Calculated properties

At the PBEsol+DMFT level, the (100) surface plane of NbCo$_5$ (Cmmm) (3.6 Å thick film) shows a γ of 168.90 mJ/(mol K²).